Computed values

r2SCAN meta-GGA predicts that the (101) surface of Sc5O7 (C2/m) has a workfunction of 2.69 eV. TM gives the (11-20) HfTe surface (P-6m2) (d_slab = 9.2 Å) a workfunction of 3.66 eV. r2SCAN meta-GGA predicts that the (001) surface of Pd5B (P21/c) has a workfunction of 4.67 eV. r2SCAN meta-GGA predicts that the (01-15) surface of Ti4CN3 (R-3m) (ending in half a plane of Ti over N, Ti and C) has a workfunction of 2.93 eV. r2SCAN meta-GGA predicts that the (211) A15 Nb3Ga surface (outermost layer Nb, subsurface NbGa) has a workfunction of 3.89 eV. HSE06 hybrid DFT predicts that the (001) MnGaGe surface (I4/mmm) (d_slab = 23.0 Å) (remark: doubtful) has a workfunction of 4.91 eV. r2SCAN meta-GGA gives the (10-11) Ce3BeCrS7 surface (P6_3) (outermost layer S, subsurface Be, a half layer of S, S and Ce) a workfunction of 4.54 eV. r2SCAN meta-GGA gives the (310) Ta5W4 surface (I4/mmm) a workfunction of 3.96 eV. r2SCAN meta-GGA predicts that the (10-17) NdPaC2 surface (R-3m) has a workfunction of 2.29 eV. r2SCAN+rVV10 gives the (110) PtAg2 surface (Cmcm) a workfunction of 4.41 eV. DFT (PBEsol) predicts that the (11-20) Hf2CSb surface (R-3m) (d_slab = 5.1 Å) has a workfunction of 4.19 eV. r2SCAN meta-GGA predicts that the (110) surface of Hf2CoIn (Fm-3m) has a workfunction of 4.28 eV.